First-principles data

Formula; Space group; Case; Method; Remark; Highest power factor over relaxation time (300 K) [×10¹⁰ W/(m K² s)]; Highest power factor over relaxation time (600 K) [×10¹⁰ W/(m K² s)]; Highest power factor over relaxation time (900 K) [×10¹⁰ W/(m K² s)]
S2SnSr; P21/c, #14; mobile holes (h⁺); r2SCAN + spin-orbit coupling; -; 6.5; 18; 31
BiSbTe; Pnma, #62; mobile holes (h⁺); HSE06 + spin-orbit coupling; -; 7.9; 12; 15
NaSmSe2; R-3m; electrons; HSE06; -; 12; 32; 57
KP3Zn4; R-3m, #166; mobile holes (h⁺); HSE06 + spin-orbit coupling; -; 8.6; 19; 29
GeN5TaY2; Cmc21, #36; electrons as charge carriers; r2SCAN + spin-orbit coupling; The undoped crystal's own electrons and holes change the coefficient by 10 μV/K or more up to 10¹⁹ per cm³ at 900 K, and the second set's often at heavier doping and lower temperature too. Those values hang on the gap, and on giving electrons and holes the same relaxation time. r2SCAN usually makes a gap too narrow. HSE06 gives these bands a gap of 1.14 eV; 3.8; 11; 20
Br8Hg2PdRb2; C2/m, #12; mobile holes (h⁺); r2SCAN + spin-orbit coupling; "The undoped crystal's own electrons and holes change the coefficient by 10 μV/K or more up to 10¹⁸ per cm³ at 900 K, and the second set's often at heavier doping and lower temperature too. Those values hang on the gap, and on giving electrons and holes the same relaxation time. r2SCAN usually makes a gap too narrow; The holes are so heavy that they may hop rather than move in bands, which the calculation assumes"; 3.0; 2.0; 1.6
Bi4Se3Te3; Cm, #8; electrons as charge carriers; HSE06 + spin-orbit coupling; -; 3.5; 9.2; 14
Ba6SeTe5; C2/m, #12; electrons as charge carriers; r2SCAN + spin-orbit coupling; -; 10; 26; 44